Calculated properties

formula; symmetry; system; method; remark; (PF/τ)_max (300 K) [×10¹⁰ W/(m K² s)]; (PF/τ)_max (600 K) [×10¹⁰ W/(m K² s)]; (PF/τ)_max (900 K) [×10¹⁰ W/(m K² s)]
monoclinic Ag2HgSnSe2S2; No. 5; free carriers (electrons); r2SCAN + SOC; The undoped crystal's own electrons and holes change the coefficient by 10 μV/K or more up to 10¹⁸ per cm³ at 600 K and up to 10¹⁹ at 900 K, and the second set's often at heavier doping and lower temperature too. Those values hang on the gap, and on giving electrons and holes the same relaxation time. r2SCAN usually makes a gap too narrow. HSE06 gives these bands a gap of 0.74 eV; 0.97; 2.8; 6.1
defect chalcopyrite CdGa2Se4; I-4; holes; HSE06 + SOC; -; 10; 30; 47
hexagonal BN; No. 194; hole carriers; r2SCAN + SOC; -; 8.7; 25; 47
cubic ordered Ga0.25Al0.75N; No. 215; free carriers (electrons); r2SCAN + SOC; -; 9.6; 28; 51